With r²SCAN, we obtain for the (110) surface of NbSn [P213] an E_vac − EF of 4.2 eV.
Calculations on a nanosheet of rhombohedral TaTe₂ (tantalum(IV) telluride) [R3m, no. 160] (1L nanosheet) with HSE06+D3(BJ) yield an E_vac − EF of 5.0 eV.
With r²SCAN, we obtain for the (1 0 0) surface plane of monoclinic La₂Fe₂Si₂C [C2/m, no. 12] (terminated by a half-occupied layer of C over La) an E_vac − EF of 2.3 eV.
With r²SCAN, we obtain for the (1 0 0) surface plane of tetragonal Sc₂Rh₅ZnB₂ [P4/mbm, no. 127] (terminated by B over Rh) an E_vac − EF of 4.8 eV.
With r²SCAN, we obtain for the (1 0 0) surface plane of tetragonal SmOs₄B₄ [P4₂/n, no. 86] (terminated by B over B and Os) an E_vac − EF of 5.2 eV.
With GGA-PBEsol, we obtain for the (1 0 0) surface plane of tetragonal IrRhNi₂ [I4̄m2, no. 119] (7.2 Å slab) an E_vac − EF of 5.3 eV.
Calculations on the (1 3 2) surface plane of triclinic Ca₁₃Rh₂ [P1̄, no. 2] (terminated by 3 Ca (out of Ca₁₃Rh₂) over Ca₁₀Rh₂ (out of Ca₁₃Rh₂) and Ca₁₃Rh₂) with r²SCAN yield an E_vac − EF of 2.6 eV.
With GGA-PBEsol, we obtain for the (0 1 0) surface plane of orthorhombic TiSi (titanium monosilicide) [Cmmm, no. 65] (12.4 Å slab) an E_vac − EF of 3.6 eV.
With TASK, we obtain for a nanosheet of rhombohedral Te₂Se [R3m, no. 160] (4 monolayers) (remark: doubtful) an E_vac − EF of 5.8 eV.
With r²SCAN+rVV10, we obtain for the (1 1 0) surface plane of tetragonal HfPt₈ [I4/mmm, no. 139] an E_vac − EF of 5.5 eV.
With r²SCAN, we obtain for the (001) surface of Y2Ni3RhGa4 [P-4m2] (ending in Ga over NiRh) an E_vac − EF of 4.5 eV.
With r²SCAN, we obtain for the (1 0 0) surface plane of orthorhombic InTiMo₂O₆ [Amm2, no. 38] an E_vac − EF of 5.2 eV.
Calculations on the (101̄1) surface plane of rhombohedral YIr₃ [R3̄m, no. 166] (terminated by Ir over Y) with r²SCAN yield an E_vac − EF of 3.7 eV.
Calculations on the (1 3 1) surface plane of orthorhombic SrIn [Fdd2, no. 43] (terminated by a half-occupied layer of Sr over In, SrIn (out of SrIn₂) and Sr₂In) with r²SCAN yield an E_vac − EF of 2.7 eV.
With r²SCAN+rVV10, we obtain for the (0001) surface of Y3C2 [P-3m1] an E_vac − EF of 3.7 eV.
With r²SCAN, we obtain for the (012) surface of HfZr7 [Immm] an E_vac − EF of 4.2 eV.
With r²SCAN, we obtain for the (102) surface of Mn4Ir3Al4 [P4/mmm] an E_vac − EF of 4.0 eV.